BaGeF6 in R-3m by GW (G0W0@r²SCAN) -> calculated least direct gap 11.07 eV, quasiparticle weight at valence top 0.81, quasiparticle weight at conduction bottom 0.88, calculated band gap with spin-orbit coupling 11.07 eV, calculated least direct gap with spin-orbit coupling 11.07 eV
Li2CdSn in Fm-3m by r2SCAN meta-GGA -> magnetic moment 0.0 μB/atom
Ti6C3O2 in C2/m by r2SCAN meta-GGA -> volume 11 Å³/atom
Tl2CdSnTe4 in I-42m by r²SCAN+rVV10 -> electron density of states mass 0.51 m_e, effective density of conduction states at 300 K 9.3e+18 per cm³, distance to the next conduction band 1.48 eV, hole mass 0.41 m_e, hole density of states mass 0.49 m_e, effective density of valence states at 300 K 8.6e+18 per cm³